Calculated properties

Within PBE, CdHg4Te5 [R3m] is found to have a unit cell volume (hexagonal axes) of 1113 Å³ and a number of atoms in the cell of 30.
PbSn2Se2Te [P3m1] was studied in LDA, where its unit cell volume equals 165.5 Å³, its number of formula units Z equals 1 and its volume per atom equals 27.59 Å³.
Within PET-OMAD-S (machine-learned potential), Pb [Fm-3m] is found to have a unit cell volume (4 atoms) of 120.2 Å³.
FeCrSi2 [P21] was studied in PBEsol, where its cell volume (Z = 2) equals 89.97 Å³ and its volume per atom equals 11.25 Å³.
bcc Sc was studied in PBEsol, where its volume of the unit cell (2 atoms) equals 47.75 Å³.
Within r2SCAN, CoFe2SiN4 [Pmn21] is found to have a unit cell volume of 170.9 Å³ and a number of formula units Z of 2.
ScPt5P [P4/mmm] was studied in PBEsol, where its unit cell volume equals 106.9 Å³ and its number of atoms in the cell equals 7.
Pr11Ni4In9 [Cmmm] was studied in r2SCAN+rVV10, where its conventional cell volume (48 atoms) equals 1242 Å³.
Rb3OsH7 [P42/mnm] was studied in r2SCAN, where its unit cell volume equals 759.0 Å³ and its number of formula units Z equals 4.
Ga5N4P [Imm2] was studied in PET-OMat-S (machine-learned potential), where its unit cell volume (Z = 2) equals 265.2 Å³.
Cd2SSe [Cm] was studied in SevenNet-0 (machine-learned potential), where its volume of the unit cell equals 673.4 Å³, its number of formula units Z equals 6 and its volume per atom equals 28.06 Å³.
CdHg2ZnTe4 [Pmm2] was studied in r2SCAN, where its cell volume equals 268.5 Å³, its number of formula units Z equals 1 and its volume per atom equals 33.56 Å³.
Within HSE06, W2RuPt [P4/mmm] is found to have a unit cell volume (Z = 1) of 59.10 Å³ and a volume per atom of 14.77 Å³.
GaScN2 [C2/m] was studied in PBE, where its unit cell volume equals 172.0 Å³ and its number of formula units Z equals 4.
Within optB88-vdW, GaSbSe4 [P-42c] is found to have a unit cell volume of 396.8 Å³ and a number of atoms in the cell of 12.
Within PBEsol, Ba2ZrPbO6 [P4/mmm] is found to have a conventional cell volume (Z = 1) of 151.9 Å³.
Within PBE, Sn4Se7S [R3m] is found to have a cell volume V (hexagonal axes, 36 atoms) of 997.7 Å³ and a volume per atom of 27.71 Å³.
Within PBEsol, Ag2GaTlO4 [P-3m1] is found to have a volume of the unit cell (Z = 1) of 110.7 Å³ and a volume per atom of 13.84 Å³.
Within PBEsol, Ca4CdHg3Ge4 [I-42m] is found to have a cell volume V of 556.7 Å³, a number of formula units Z of 2 and a volume per atom of 23.19 Å³.
MnNi2P [Pnma] was studied in r2SCAN, where its cell volume equals 188.2 Å³ and its number of formula units Z equals 4.
Within PBE, Sc5GaN6 [C2/m] is found to have a volume of the conventional unit cell of 270.8 Å³, a number of atoms in the cell of 24 and a volume per atom of 11.28 Å³.
Within r2SCAN, EuMg(CO3)2 [R32] is found to have a volume of the unit cell (hexagonal axes, Z = 3) of 345.6 Å³ and a volume per atom of 11.52 Å³.
Within WC, CrFe3 [P-6m2] is found to have a volume of the unit cell (Z = 1) of 41.34 Å³ and a volume per atom of 10.34 Å³.
AlV2O4 [Pmma] was studied in r2SCAN, where its unit cell volume equals 142.7 Å³, its number of atoms in the cell equals 14 and its volume per atom equals 10.19 Å³.
TaNb5AsSb5 [Imm2] was studied in MACE-MPA-0 (machine-learned potential), where its cell volume V equals 500.0 Å³, its number of formula units Z equals 2 and its volume per atom equals 20.83 Å³.
Within r2SCAN+rVV10, V4Ni [C2/m] is found to have a cell volume of 124.6 Å³, a number of atoms in the cell of 10 and a volume per atom of 12.46 Å³.
Cu2NiO4 [Imma] was studied in r2SCAN, where its volume of the unit cell equals 272.2 Å³ and its number of atoms in the cell equals 28.
Within r2SCAN+SOC, Cd2Hg2ZnS5 [Cm] is found to have a unit cell volume (20 atoms) of 484.2 Å³.
Within LDA, ScGaSb2 [P3m1] is found to have a conventional cell volume of 124.5 Å³ and a number of atoms in the cell of 4.
Within r2SCAN, BaAg4O3 [P-1] is found to have a unit-cell volume of 1369 Å³ and a number of atoms in the cell of 80.
Within PET-MAD-S 1.6+D3(BJ) (machine-learned potential), K4InI5 [I4/m] is found to have a unit cell volume of 849.1 Å³ and a number of atoms in the cell of 20.
Within r2SCAN, Ag3TeO3F3 [R3] is found to have a unit-cell volume (hexagonal axes) of 424.9 Å³ and a number of atoms in the cell of 30.